Within r²SCAN, Nd3Ir4Ge13 in Pm-3n is found to have an energy of formation of -0.51 eV per atom. MgHgBeS3 in #44 (-4.5% biaxial strain in the (001) plane) was studied in r2SCAN+rVV10, where its calculated smallest direct gap equals 1.887 eV. Within r²SCAN, BaV2Sb2 in #12 is found to have a net moment of 0.00 μB per atom. Y2PdO4 in Pbca was studied in r²SCAN, where its vibrational free energy (50 K) equals 60 meV/atom, its vibrational free energy (100 K) equals 58 meV/atom, its vibrational free energy (200 K) equals 48 meV/atom, its vibrational free energy (298 K) equals 31 meV/atom, its vibrational free energy (600 K) equals -61 meV/atom and its vibrational free energy (1000 K) equals -238 meV/atom. Zr2VSi2 in P4/mbm was studied in r²SCAN, where its states at the Fermi level equals 0.55 per eV per atom. Within r2SCAN+rVV10, Ca4AsBr5 in #12 is found to have an elastic constant (C11) of 66.2 GPa, an elastic constant (C12) of 10.3 GPa, an elastic constant (C13) of 9.1 GPa, an elastic constant (C22) of 58.2 GPa, an elastic constant (C23) of 17.1 GPa and an elastic constant (C33) of 39.4 GPa. the (100) MoFe4 surface in #87 (9.6 Å film) was studied in MACE-MPA-0 (machine-learned potential), where its surface energy equals 2.79 J/m². Ba3SiSeS3O in #160 was studied in DD-r2SCANH, where its calculated band gap equals 4.57 eV. A neutral missing Sn atom (v_Sn) (site 3 of 3) in La2Ir3PtSn4 in #115 (30-atom cell, from the pure elements) was studied in MACE-MPA-0 (machine-learned potential), where its defect formation energy equals 2.22 eV. Ag2Zn3Al7 in #10 was studied in r²SCAN, where its field gradient Vzz (Ag) equals -3.02 ×10²¹ V/m² and its field gradient's asymmetry (Ag) equals 0.75. Sc4Ir2PtZn in R-3m was studied in r²SCAN, where its states at the Fermi level per eV per atom of its element (Sc 3d) equals 0.29, its states at the Fermi level per eV per atom of its element (Ir 5d) equals 0.33, its states at the Fermi level per eV per atom of its element (Pt 5d) equals 0.22 and its states at the Fermi level per eV per atom of its element (Zn 3d) equals 0.007. Within r²SCAN, an electron trapped by its own lattice distortion in ZnZrNb2O8 in #3 is found to have a trapping energy of 0.51 eV, a level below conduction band of 1.34 eV, a distortion energy of 0.83 eV and a hopping barrier of 0.22 eV. Within r2SCAN+rVV10, BaHCl3 in P21/m is found to have a bulk modulus of 10 GPa. Li2Fe2NpO6 in #12 was studied in HSE06, where its calculated least direct gap equals 1.77 eV. Ba2CaSn6 in P-3m1 was studied in r²SCAN, where its electrons per atom (filled shells, Ba 5p) equals 6.0, its band centre from the Fermi level (filled shells, Ba 5p) equals -14.36 eV, its electrons per atom (filled shells, Sn 5s) equals 1.6, its band centre from the Fermi level (filled shells, Sn 5s) equals -7.29 eV, its electrons per atom (filled shells, Sn 5p) equals 3.0 and its band centre from the Fermi level (filled shells, Sn 5p) equals -2.66 eV. Within r²SCAN, Mg8SnBi2 in #12 is found to have an interband ε2 (0.5 eV) of 95, an interband ε2 (0.75 eV) of 55, an interband ε2 (1 eV) of 42, an interband ε2 (1.25 eV) of 37, an interband ε2 (1.5 eV) of 33 and an interband ε2 (2 eV) of 29. Mn4Co2GaSi in #115 (+1.2% biaxial strain in the (001) plane) was studied in MS-PBEl (remark: doubtful), where its net moment equals 0.62 μB per atom. CdZnTe2 in #115 was studied in r2SCAN+rVV10 shifted to the HSE06 gap, where its refractive index at 589 nm (across c) equals 3.05 and its refractive index at 589 nm (along c) equals 3.09. C2S2Cl4 in #14 was studied in r2SCAN+rVV10, where its volume equals 21.4 Å³ per atom. Hf3P4 in #220 was studied in PET-OMat-S (machine-learned potential), where its lowest optical phonon at the zone centre (negative if imaginary) equals 62.35 cm⁻¹. Within r²SCAN, V4Zn5 in I4/mmm is found to have an elastic constant (C11) of 181 GPa, an elastic constant (C12) of 81.8 GPa, an elastic constant (C13) of 90.6 GPa, an elastic constant (C33) of 142 GPa, an elastic constant (C44) of 93.8 GPa and an elastic constant (C66) of 54.1 GPa. Within r2SCAN+rVV10, Bi2MoTe2 in #166 is found to have a density of 8.30 g/cm³, an energy above competing phases of 180 meV/atom, a cohesive energy of 3.24 eV/atom and a states at Fermi level of 0.426 per eV per atom. Within r2SCAN+rVV10 shifted to the HSE06 gap, UH4C8O6 in #2 is found to have a refractive index at 589 nm (at 57° from a) of 1.64, a refractive index at 589 nm (at 39° from a) of 2.02 and a refractive index at 589 nm (at 39° from c) of 2.05. La5AgS8 in #82 was studied in r²SCAN, where its shear modulus equals 28.6 GPa, its Young's modulus equals 75.4 GPa, its Poisson ratio equals 0.32, its density equals 5.28 g/cm³, its hydrostatic bulk modulus equals 69.0 GPa and its universal anisotropy index equals 0.56. Within MS-B86bl, Mo2Cr3 in #139 (remark: doubtful: it includes the strain energy of another functional's geometry) is found to have an energy of formation of 0.15 eV per atom. Mg3ZnO4 in P-43m was studied in r²SCAN, where its strongest infrared line equals 527 cm-1, its strongest infrared line's intensity equals 1839 km/mol, its total infrared intensity equals 4013 km/mol and its highest polar longitudinal frequency equals 690 cm-1. Within r2SCAN + SOC, hole transport in CaAl2Si2-type BaCd2As2 (remark: The undoped crystal's own electrons and holes change the coefficient by 10 μV/K or more up to 10¹⁹ per cm³ at 900 K, and the second set's often at heavier doping and lower temperature too. Those values hang on the gap, and on giving electrons and holes the same relaxation time. r2SCAN usually makes a gap too narrow. HSE06 gives these bands a gap of 0.88 eV) is found to have a highest power factor over relaxation time (300 K) of 7.1 ×10¹⁰ W/(m K² s), a highest power factor over relaxation time (600 K) of 25 ×10¹⁰ W/(m K² s) and a highest power factor over relaxation time (900 K) of 49 ×10¹⁰ W/(m K² s). Within r²SCAN, Zn3Al3O8 in #166 is found to have a net moment of 0.07 μB per atom. Within r²SCAN, Y8Ge5As in #82 is found to have a magnetisation of 0.016 T and a spin polarisation at Fermi level of 25 %. Bi25VO40 in #5 was studied in r²SCAN, where its electron density of states mass equals 1.3 m_e, its effective density of conduction states at 300 K equals 3.7e+19 per cm³, its distance to the next conduction band equals 0.01 eV, its hole mass equals 21 m_e, its hole density of states mass equals 9.7 m_e and its effective density of valence states at 300 K equals 7.5e+20 per cm³. A 2D form of LaHBr2 in #194 (1 layer) was studied in r2SCAN+D3(BJ), where its cleavage energy equals 0.21 J/m². Within r2SCAN+D3(BJ), MoVS2Se2 in #156 (at 1 GPa) is found to have a lowest optical phonon at the zone centre (negative if imaginary) of 32.05 cm⁻¹.